Calculations on orthorhombic SbAsO₃ (Pca2₁) with r²SCAN+rVV10 yield a volume of the unit cell of 320.2 Å³ and a number of formula units Z of 4.
With PBEsol, we obtain for tetragonal yttrium oxyfluoride a volume of the unit cell (6 atoms) of 78.73 Å³.
With r²SCAN+rVV10, we obtain for LiVO2(OH)2 (C2) a volume of the unit cell of 173.3 Å³ and a number of formula units Z of 2.
With PET-MAD-S 1.6+D3(BJ) (machine-learned potential), we obtain for monoclinic Sr₂GeO₄ (strontium orthogermanate) (P2₁/c) a volume of the unit cell of 411.6 Å³ and a number of formula units Z of 4.
With SevenNet-0 (machine-learned potential), we obtain for FeB-type manganese monoboride a volume of the unit cell of 66.67 Å³ and a number of formula units Z of 4.
Calculations on orthorhombic Tl₂LuF₅ (Cmcm) with r²SCAN yield a volume of the unit cell of 579.2 Å³ and a number of formula units Z of 4.
Calculations on orthorhombic AgIn (Pmma) with PET-OMAD-S (machine-learned potential) yield a volume of the unit cell (4 atoms) of 79.06 Å³.
With WC, we obtain for tetragonal ScPdGa₅ (P4/mmm) a volume of the unit cell (Z = 1) of 119.3 Å³.
With PBEsol, we obtain for cubic TaTi₃C₄ (Pm3̄m) a volume of the unit cell (Z = 1) of 81.49 Å³ and a volume per atom of 10.19 Å³.
With BLYP, we obtain for cubic Ni₃Ag (Pm3̄m) a volume of the unit cell (4 atoms) of 53.25 Å³ and a volume per atom of 13.31 Å³.
Calculations on orthorhombic Fe₂Pt (Pnma) with r²SCAN yield a volume of the unit cell (12 atoms) of 160.6 Å³.
Calculations on monoclinic In₂CdTe₂ (P2₁/m) with PET-OMat-S (machine-learned potential) yield a volume of the unit cell of 319.5 Å³, a number of formula units Z of 2 and a volume per atom of 31.95 Å³.
With PBEsol, we obtain for orthorhombic Cd₅HgSTe₅ (Pmm2) a volume of the unit cell (Z = 1) of 386.9 Å³.
Calculations on tetragonal Cu₂MoSe₄ (P4̄2m) with r²SCAN+rVV10 yield a volume of the unit cell (Z = 1) of 165.6 Å³ and a volume per atom of 23.66 Å³.
With HSE12, we obtain for hexagonal PtPd (P6̄m2) a volume of the unit cell (Z = 1) of 29.96 Å³.
With r²SCAN, we obtain for orthorhombic Ca₂Co₂CuO₅ (Amm2) a volume of the unit cell of 235.5 Å³ and a number of formula units Z of 2.
Calculations on monoclinic Li₂HgCdBi₂ (P2₁/m) with r²SCAN+D4 yield a volume of the unit cell of 319.3 Å³ and a number of formula units Z of 2.
With r²SCAN, we obtain for MgPd5Si (P4/mmm) a volume of the unit cell (Z = 1) of 106.8 Å³.
Calculations on tetragonal Cd₄ZnTe₅ (I4̄) with r²SCAN+rVV10 yield a volume of the unit cell of 664.6 Å³ and a number of atoms in the cell of 20.
Calculations on Sr4Zn2Ge (Pnma) with r²SCAN yield a volume of the unit cell of 900.5 Å³ and a number of formula units Z of 4.
With HSE03, we obtain for tetragonal Rh₅TlAl₄ (P4/mmm) a volume of the unit cell (10 atoms) of 140.4 Å³.
Calculations on monoclinic SnSb₂O₃Br₂ (P2₁/m) with r²SCAN+rVV10 yield a volume of the unit cell (16 atoms) of 385.0 Å³ and a volume per atom of 24.06 Å³.
Calculations on monoclinic Ag₂GaAl₂ (P2/m) with PBEsol yield a volume of the unit cell of 86.36 Å³, a number of formula units Z of 1 and a volume per atom of 17.27 Å³.
With PET-OMat-S (machine-learned potential), we obtain for hexagonal MgCo₆Si₅Ge (P6̄m2) a volume of the unit cell (Z = 1) of 157.8 Å³.
With r²SCAN+rVV10, we obtain for rhombohedral Sr₂Pb(PO₄)₂ (R3̄m) a volume of the unit cell (hexagonal axes, Z = 3) of 497.6 Å³.
With PBE, we obtain for LaSbAs (P4/nmm) a volume of the unit cell (Z = 2) of 166.2 Å³ and a volume per atom of 27.70 Å³.
Calculations on orthorhombic Cr₃SiTe₄ (Cmmm) with r²SCAN yield a volume of the unit cell (Z = 2) of 495.8 Å³.
With PBEsol, we obtain for trigonal SiSn (P3m1) a volume of the unit cell (8 atoms) of 214.7 Å³ and a volume per atom of 26.83 Å³.
Calculations on tetragonal RuPdGe₂ (P4/mmm) with PBEsol yield a volume of the unit cell (4 atoms) of 57.30 Å³.
With PET-OMat-S (machine-learned potential), we obtain for orthorhombic YAuAg (Cmcm) a volume of the unit cell of 262.2 Å³ and a number of formula units Z of 4.
With r²SCAN, we obtain for tetragonal BaSrHfTiO₆ (P4/nmm) a volume of the unit cell (20 atoms) of 267.1 Å³.
Calculations on orthorhombic AuNCO (Cmcm) with r²SCAN+D4 yield a volume of the unit cell (Z = 4) of 246.4 Å³ and a volume per atom of 15.40 Å³.